Q: What does PET-OMat-S (machine-learned potential) give for Hf substituting for Y in YScO3 [Pnma] (1 in 8)?
A: The energy of substitution is 0.95 eV.

Q: What does HSE06 give for antimony substituting for germanium (SbGe) (site 2 of 6) in monoclinic ordered Sn0.3Ge0.6Si0.1 [Cm, monoclinic] (on 1 of 18 sublattice sites)?
A: The energy of substitution is 0.81 eV.

Task: estimate the r2SCAN result for sulfur substituting for oxygen (SO) (2-fold site) in trigonal ordered Rb1.5Na0.5WO4 [P-3m1, trigonal] (on 1 of 24 sublattice sites).
Answer: energy of substitution 2.34 eV

Q: What does PBEsol give for vanadium substituting for tantalum (next to 4 Mo and 4 Ta) in triclinic MoTa7 [P-1, triclinic] (on 1 of 28 sublattice sites)?
A: The energy of substitution is 0.37 eV.

Task: estimate the r2SCAN result for oxygen substituting for nitrogen (ON) (next to 2 Ta, 3 Ti and 1 Zr) in monoclinic N4TaTi2Zr [P2/m, monoclinic] (on 1 of 16 sublattice sites).
Answer: energy of substitution -1.59 eV

Q: What does SevenNet-0 (machine-learned potential) give for platinum substituting for palladium (PtPd) (site 2 of 4) in tetragonal BiCu2Pd9 [P4/mmm, tetragonal] (on 1 of 18 sublattice sites)?
A: The energy of substitution is -0.15 eV.

Task: estimate the MS-B86bl result for lead substituting for iron (PbFe) (site 1 of 2) in beta-iron disilicide (on 1 of 8 sublattice sites).
Answer: energy of substitution 7.00 eV

Q: What does r2SCAN give for Ge substituting for P in AgCuPS4 [I-4] (1 in 5)?
A: The energy of substitution is 0.69 eV.

Task: estimate the PET-MAD-S 1.6 (machine-learned potential) result for magnesium substituting for aluminum (MgAl) in orthorhombic AlIn2Sb3 [Cmc21, orthorhombic] (on 1 of 4 sublattice sites).
Answer: energy of substitution -0.88 eV

Q: What does r2SCAN+D3(BJ) give for S substituting for O (site 3 of 8) in Mg7ZnO8 [Cm] (1 in 32) (remark: doubtful: it includes the strain energy of another functional's geometry)?
A: The energy of substitution is 3.03 eV.

Q: What does vdW-DF-cx give for Mn substituting for Pt in PtN2 [Pa-3] (1 in 16) (remark: doubtful: it includes the strain energy of another functional's geometry)?
A: The energy of substitution is -0.69 eV.

Q: What does LDA give for Si substituting for Al (13-fold site) in Rh2CuAl8 [C2/m] (1 in 24) (remark: doubtful: it includes the strain energy of another functional's geometry)?
A: The energy of substitution is 0.16 eV.